Simulation summary

Fe19GaN5 (space group P4/m) was studied in r2SCAN meta-GGA, where its magnetic moment per formula unit equals 50.43 μB.